Computed values

compound, space group, theory, E_above_hull [meV atom⁻¹], cohesion energy [eV atom⁻¹], calculated density [g cm⁻³], E_form (SOC) [eV atom⁻¹]
LiPbNpO5, C2/c, DFT (r2SCAN), 77, 5.13, 7.17, -2.263
Sr4Te2SeS, "P2/m, #10", r2SCAN+rVV10, 32, 4.53, 4.55, -2.202